Q: What does r2SCAN, quasi-harmonic to first order give for orthorhombic SrYScTe₄ (space group Pnma)?
A: The mean linear thermal expansion at 300 K by r2SCAN is 13.2 10⁻⁶/K, the mean linear thermal expansion from 300 to 1000 K by r2SCAN is 13.4 10⁻⁶/K, the mean Grüneisen parameter at 300 K by r2SCAN is 1.442 and the thermal pressure coefficient at 300 K by r2SCAN is 1.76 MPa/K.